Calculated properties

Formula & Space group & Method & Volume [Å³/atom] \\
\hline
BaCaSe$_2$ & R$\bar{3}$m & r²SCAN+rVV10 & 30.7 \\
Ga2SbAs & Cm & r2SCAN & 25.8 \\
CaIn$_4$Bi$_2$ & C2/m & LDA & 26.5 \\
Ge$_3$Te$_2$Se & P$\bar{3}$m1 & r²SCAN+rVV10 & 24.6 \\